CoBrCl (Pna21) was studied in r²SCAN+U+rVV10, where its magnetic moment equals 0.00 μB/formula unit. Within r²SCAN, TiVW2O10 (Pmm2) (remark: another spin order may be lower) is found to have a net moment of 0.70 μB/formula unit. Within HSE, Ta3NiO8 (Cm) (remark: another spin order may be lower) is found to have a total spin moment of 2.00 μB per formula unit. Within r²SCAN, W2Pt2C (R-3m) is found to have a net moment per formula unit of 0.00 μB. Within HSE, CuAu-ordered InAlAs2 is found to have a magnetic moment of 0.00 μB per formula unit. Sc4Zr2Cu8Be12Zn3 (I4/mmm) was studied in r²SCAN, where its total magnetic moment equals 0.00 μB per formula unit. Within r²SCAN, SmMnCoSiC (Amm2) (remark: 4f moments left out) is found to have a net moment per formula unit of 0.00 μB. Within r²SCAN, MoMnB2 (Pmc21) is found to have a total magnetic moment of 2.6 μB/formula unit.